DFT results

Crystal & Symmetry & Case & Theory & Remark & Result \\
\hline
Y$_2$(CN$_2$)$_3$ & C2/m, No. 12 & Y$_{\mathrm{i}}$ defect & r2SCAN with HSE06 band edges & - & unpaired electrons (charge +3) 0.00; unpaired electrons (charge +2) 1 \\
ordered Cd$_{0.75}$Zn$_{0.25}$Te & I-42m, No. 121 & Te$_{\mathrm{i}}$ defect & r2SCAN+rVV10 with HSE06 band edges & - & unpaired electrons (charge +1) 1; unpaired electrons (charge 0) 0.00 \\
trirutile ZnTa$_2$O$_6$ & - & H$_{\mathrm{i}}$ defect & r2SCAN with HSE06 band edges & - & unpaired electrons (charge +1) 0.00; unpaired electrons (charge 0) 1; unpaired electrons (charge -1) 0.00 \\
Ba$_4$Ti$_3$O$_{10}$ & Fmm2, No. 42 & V$_{\mathrm{O}}$ defect, site 8c at 0 0.07 0.52 & r2SCAN with HSE06 band edges & further charges may be stable & unpaired electrons (charge +2) 0.00; unpaired electrons (charge +1) 1 \\
K$_4$(H$_2$P$_2$O$_7$)$_2$·H$_2$O & C2/c, No. 15 & V$_{\mathrm{H}}$ defect, site 8f at 0.09 0.3 0.65 & r2SCAN with HSE06 band edges & further charges may be stable & unpaired electrons (charge 0) 1; unpaired electrons (charge -1) 0.00 \\
ordered Sn$_{0.875}$Ge$_{0.125}$O$_2$ & Immm, No. 71 & Al$_{\mathrm{Ge}}$ defect & r2SCAN with HSE06 band edges & further charges may be stable & unpaired electrons (charge 0) 1; unpaired electrons (charge -1) 0.00 \\
cotunnite-type CaH$_2$ & - & Sc$_{\mathrm{Ca}}$ defect & r2SCAN with HSE06 band edges & further charges may be stable & unpaired electrons (charge +1) 0.00; unpaired electrons (charge 0) 1 \\